DFT results

tetragonal SrZn3Ga [I4mm] by r2SCAN => unit cell volume 200.5 Å³, number of formula units Z 2
trigonal InAuPdAg [P3m1] by PBE => unit cell volume 85.20 Å³, number of formula units Z 1, volume per atom 21.30 Å³
La3YSb3Bi [Immm] by PBEsol => unit cell volume (16 atoms) 524.5 Å³, volume per atom 32.78 Å³
cubic HfAuIn [F-43m] by r2SCAN => unit cell volume 264.9 Å³, number of formula units Z 4
VPd3 [Pm-3m] by r2SCAN (remark: not the ground state) => unit cell volume 58.27 Å³, number of atoms in the cell 4
monoclinic NaGeI3 [P2_1/m] by PET-OMat-S (machine-learned potential) => unit cell volume (Z = 2) 418.1 Å³
orthorhombic NiAuSn8 [C222] by PBEsol => unit cell volume (20 atoms) 470.1 Å³
orthorhombic LaAgSe2 [P2_12_12_1] by PET-OMat-S+D3(BJ) (machine-learned potential) => unit cell volume 425.7 Å³, number of formula units Z 4
monoclinic YTaS4 [P2/m] by HSE06+D3(BJ) => unit cell volume 129.7 Å³, number of atoms in the cell 6
orthorhombic CsHoCoSe3 [Cmcm] by r2SCAN+rVV10 => unit cell volume 696.2 Å³, number of atoms in the cell 24
Ca2Ni3Zn2 [C2/m] by r2SCAN => unit cell volume (14 atoms) 235.1 Å³
monoclinic ordered Sn0.5Ge0.5O [Cm] by rev-vdW-DF2 => unit cell volume 265.0 Å³, number of atoms in the cell 16
Li2MgHgI6 [R3] by r2SCAN+rVV10 => unit cell volume (hexagonal axes) 987.9 Å³, number of formula units Z 3
tetragonal GaGeSbTe4 [I-4m2] by MACE-MPA-0 (machine-learned potential) => unit cell volume (14 atoms) 417.2 Å³
Li3AsO4 [I-42m] by AM05 => unit cell volume 172.9 Å³, number of atoms in the cell 16
trigonal Hf2SnS5Te [P3m1] by rev-vdW-DF2 => unit cell volume 211.7 Å³, number of atoms in the cell 9
NpF4 [I41/amd] by r2SCAN => unit cell volume (Z = 4) 321.6 Å³
tetragonal CaMnNi4As4 [I-4m2] by r2SCAN+rVV10 => unit cell volume (Z = 2) 331.4 Å³
CsCu3S2 [P-3m1] by r2SCAN+rVV10 => unit cell volume (6 atoms) 157.1 Å³
Pb6CdTe7 [I4/mmm] by HSE06 => unit cell volume (28 atoms) 945.0 Å³
monoclinic Ca3Zn2Sn7 [P2/m] by r2SCAN => unit cell volume (12 atoms) 316.6 Å³
tetragonal TaNb5Ir2 [P-4m2] by SevenNet-l3i5 (machine-learned potential) => unit cell volume 139.3 Å³, number of formula units Z 1
rhombohedral Ga5AlN6 [R3] by PBEsol => unit cell volume (hexagonal axes) 403.9 Å³, number of atoms in the cell 36
orthorhombic In6B [Imm2] by r2SCAN => unit cell volume (56 atoms) 1343 Å³
Rb2HgBr3Cl [Cm] by MACE-MPA-0 (machine-learned potential) => unit cell volume (14 atoms) 529.9 Å³
tetragonal HgMn6Te7 [I-4m2] by PBEsol => unit cell volume (28 atoms) 863.4 Å³
GeSi5C6 [C222] by r2SCAN => unit cell volume (24 atoms) 253.9 Å³
WIrGa [F-43m] by r2SCAN => unit cell volume 205.8 Å³, number of formula units Z 4
Te [Pm-3m] by PW91+SOC => unit cell volume 33.14 Å³, number of atoms in the cell 1
orthorhombic Te2SO7 [Pmn2_1] by HSE06+D3 => unit cell volume (20 atoms) 282.8 Å³, volume per atom 14.14 Å³
monoclinic Cu4In3GaO8 [P2/m] by MACE-MPA-0 (machine-learned potential) => unit cell volume (16 atoms) 217.9 Å³
Cd3Al3Sb3SO2 [Cm] by PBEsol => unit cell volume (Z = 2) 564.1 Å³